Simulation summary

The (1 0 0) surface plane of Pd$_5$HgSe (No. 123) (terminated by half a plane of Pd$_2$Hg over Pd$_3$Se) was studied in r2SCAN, where its surface energy equals 1.16 J m⁻².